Simulation summary

With r²SCAN, we obtain for Li2GeO3 [No. 9] a unit cell volume of 251.9 Å³ and a number of atoms in the cell of 24.
Calculations on BiCdO2(IO3) [Aem2] with r2SCAN+D4 yield a unit cell volume (Z = 8) of 1123 Å³.
Calculations on Cu2Ga4Bi [No. 139] with PBEsol yield a unit cell volume of 506.8 Å³ and a number of formula units Z of 4.
Calculations on cubic Y2O3 [Ia-3] with r²SCAN yield a unit cell volume of 1195 Å³, a number of atoms in the cell of 80 and a volume per atom of 14.94 Å³.
Calculations on Co3Ni2Si10 [No. 12] with LDA yield a unit cell volume of 369.0 Å³, a number of formula units Z of 2 and a volume per atom of 12.30 Å³.
With r²SCAN, we obtain for YZn2AlGa [No. 129] a unit cell volume (Z = 2) of 179.9 Å³.
Calculations on CuAl2-type TiN2 with r²SCAN yield a unit cell volume of 98.88 Å³ and a number of atoms in the cell of 12.
With r2SCAN+U, we obtain for NiPd2F6 [P-31m] a unit cell volume of 112.7 Å³ and a number of atoms in the cell of 9.
Calculations on V3Co2Al [Fd-3m] with PBE yield a unit cell volume (96 atoms) of 1229 Å³ and a volume per atom of 12.80 Å³.
Calculations on FeSi-type RuSi with PET-OMAD-S (machine-learned potential) yield a unit cell volume of 103.0 Å³, a number of formula units Z of 4 and a volume per atom of 12.88 Å³.
With r²SCAN, we obtain for Lu5Ru2O12 [No. 12] a unit cell volume (Z = 2) of 469.3 Å³.
Calculations on chalcopyrite-type ZnSnP2 with PBEsol yield a unit cell volume (16 atoms) of 356.3 Å³.
Calculations on CoGe [No. 62] with r²SCAN yield a unit cell volume of 102.6 Å³, a number of formula units Z of 4 and a volume per atom of 12.83 Å³.
With r²SCAN, we obtain for Nb [No. 70] a unit cell volume of 146.6 Å³ and a number of atoms in the cell of 8.
Calculations on KSbF6 [No. 225] with PBE yield a unit cell volume of 781.1 Å³ and a number of formula units Z of 4.
Calculations on ZnCo2S4 [Fd-3m] with r²SCAN yield a unit cell volume of 879.8 Å³ and a number of formula units Z of 8.